First-principles data

Compound, Space group, Functional, Volume of the unit cell (Z = 4) [Å³], Volume per atom [Å³]
TiSiO4, I41md, rigid-ion Morse (force field), 226.2, 9.426